Computed values

| Crystal | Space group | Theory | Result |
|---|---|---|---|
| NiCu$_3$ | C2/m, no. 12 | r²SCAN | distance to the convex hull 26 meV atom⁻¹; atomisation energy per atom 4.06 eV/atom; total DOS at the Fermi energy 0.49 per eV per atom; unenhanced Sommerfeld coefficient γ 4.64 mJ/(mol K²); mass per unit volume 9.31 g/cc |
| PdVTe$_4$ | Cm, no. 8 | r²SCAN+rVV10 | distance to the convex hull 93 meV atom⁻¹; atomisation energy per atom 3.59 eV/atom; total DOS at the Fermi energy 0.41 per eV per atom; unenhanced Sommerfeld coefficient γ 5.76 mJ/(mol K²); mass per unit volume 7.20 g/cc; formation energy with SOC -0.353 eV/atom |
| Sc$_5$Pd$_4$Sn | P4/mmm, no. 123 | r²SCAN | distance to the convex hull 44 meV atom⁻¹; atomisation energy per atom 4.82 eV/atom; total DOS at the Fermi energy 0.64 per eV per atom; unenhanced Sommerfeld coefficient γ 15.1 mJ/(mol K²); mass per unit volume 6.78 g/cc; formation energy with SOC -0.836 eV/atom |
| SrMg$_{11}$Ni | C2/m, no. 12 | r²SCAN | distance to the convex hull 44 meV atom⁻¹; atomisation energy per atom 1.97 eV/atom; total DOS at the Fermi energy 0.58 per eV per atom; unenhanced Sommerfeld coefficient γ 17.8 mJ/(mol K²); mass per unit volume 2.29 g/cc |